crystal & symmetry & theory & result \\
\hline
hexagonal MgRh6Ge3P & P-6m2, hexagonal & r2SCAN meta-GGA & electrons per atom (filled shells, Rh 4d) 8.4; band centre from the Fermi level (filled shells, Rh 4d) -2.79 eV; electrons per atom (filled shells, Ge 4s) 1.4; band centre from the Fermi level (filled shells, Ge 4s) -9.42 eV; electrons per atom (filled shells, Ge 4p) 2.8; band centre from the Fermi level (filled shells, Ge 4p) -4.04 eV \\
hexagonal ScZrCS & P-6m2, hexagonal & r2SCAN meta-GGA & electrons per atom (filled shells, Sc 3d) 1.8; band centre from the Fermi level (filled shells, Sc 3d) -3.03 eV; electrons per atom (filled shells, Zr 4d) 2.9; electrons per atom (filled shells, C 2p) 3.4; band centre from the Fermi level (filled shells, C 2p) -2.82 eV; electrons per atom (filled shells, S 3p) 4.7 \\
orthorhombic SrAu5Ge2 & Immm, orthorhombic & r2SCAN meta-GGA & electrons per atom (filled shells, Au 5d) 9.7; band centre from the Fermi level (filled shells, Au 5d) -4.64 eV; electrons per atom (filled shells, Ge 4s) 1.6; band centre from the Fermi level (filled shells, Ge 4s) -8.89 eV; electrons per atom (filled shells, Ge 4p) 3.2; band centre from the Fermi level (filled shells, Ge 4p) -3.62 eV \\
TaNb6Ru & I4/mmm & r2SCAN meta-GGA & electrons per atom (filled shells, Ta 5d) 4.0; band centre from the Fermi level (filled shells, Ta 5d) -1.82 eV; electrons per atom (filled shells, Nb 4d) 4.2; band centre from the Fermi level (filled shells, Nb 4d) -1.88 eV; electrons per atom (filled shells, Ru 4d) 7.2; band centre from the Fermi level (filled shells, Ru 4d) -2.68 eV \\
monoclinic ScP3O9 & Cc, monoclinic & r2SCAN meta-GGA & electrons per atom (filled shells, Sc 3d) 1.1; band centre from the valence band top (filled shells, Sc 3d) -3.34 eV; electrons per atom (filled shells, P 3p) 1.1; band centre from the valence band top (filled shells, P 3p) -5.70 eV; electrons per atom (filled shells, O 2p) 5.0; band centre from the valence band top (filled shells, O 2p) -2.78 eV \\
triclinic Sr(AsF6)F & P-1, triclinic & r2SCAN meta-GGA & electrons per atom (filled shells, As 4s) 0.6; band centre from the valence band top (filled shells, As 4s) -9.45 eV; electrons per atom (filled shells, As 4p) 0.9; band centre from the valence band top (filled shells, As 4p) -5.72 eV; electrons per atom (filled shells, F 2p) 5.6; band centre from the valence band top (filled shells, F 2p) -2.50 eV \\
hexagonal ordered Hf0.5Zr0.5Ni2In & P-6m2, hexagonal & r2SCAN meta-GGA & electrons per atom (filled shells, In 5s) 1.2; band centre from the Fermi level (filled shells, In 5s) -6.53 eV; electrons per atom (filled shells, In 5p) 2.5; band centre from the Fermi level (filled shells, In 5p) -3.06 eV \\
ε-Mn4N & - & r2SCAN meta-GGA & electrons per atom (filled shells, Mn 3d) 5.6; band centre from the Fermi level (filled shells, Mn 3d) -3.50 eV; electrons per atom (filled shells, N 2p) 4.4; band centre from the Fermi level (filled shells, N 2p) -6.46 eV \\
BaCo4Ge6 & I-42m & r2SCAN meta-GGA & electrons per atom (filled shells, Ba 5p) 5.9; band centre from the Fermi level (filled shells, Ba 5p) -12.87 eV; electrons per atom (filled shells, Co 3d) 8.0; band centre from the Fermi level (filled shells, Co 3d) -1.95 eV; electrons per atom (filled shells, Ge 4s) 1.5; band centre from the Fermi level (filled shells, Ge 4s) -8.79 eV \\
monoclinic HfTi2Fe4As4 & Pm, monoclinic & r2SCAN meta-GGA & electrons per atom (filled shells, Hf 5d) 3.3; band centre from the Fermi level (filled shells, Hf 5d) -3.13 eV; electrons per atom (filled shells, Ti 3d) 3.0; band centre from the Fermi level (filled shells, Ti 3d) -2.29 eV; electrons per atom (filled shells, Fe 3d) 6.8; band centre from the Fermi level (filled shells, Fe 3d) -2.84 eV \\
tetragonal Ca2Ir3PdGe4 & P-4m2, tetragonal & r2SCAN meta-GGA & electrons per atom (filled shells, Ir 5d) 8.2; band centre from the Fermi level (filled shells, Ir 5d) -3.07 eV; electrons per atom (filled shells, Pd 4d) 9.3; band centre from the Fermi level (filled shells, Pd 4d) -3.93 eV; electrons per atom (filled shells, Ge 4s) 1.5; band centre from the Fermi level (filled shells, Ge 4s) -9.43 eV \\
monoclinic RbMgTiBr6 & C2/c, monoclinic & r2SCAN+U+rVV10 & electrons per atom (filled shells, Rb 4p) 6.0; band centre from the valence band top (filled shells, Rb 4p) -10.12 eV; electrons per atom (filled shells, Ti 3d) 2.4; band centre from the valence band top (filled shells, Ti 3d) -2.07 eV; electrons per atom (filled shells, Br 4p) 5.6; band centre from the valence band top (filled shells, Br 4p) -2.40 eV \\